## LaOs<sub>2</sub>SiP (I4mm, no. 107)
phonons alone in r2SCAN, at 300 K results
electronic mean free path ℓ at T = 300 K calculated with r²SCAN: 6.1 nm

## ordered ScGa<sub>0.5</sub>Al<sub>0.5</sub>O<sub>3</sub> (P-6m2, no. 187), at 16 GPa
LDA results
calculated lowest direct band-gap energy E<sub>dir</sub>: 4.030 eV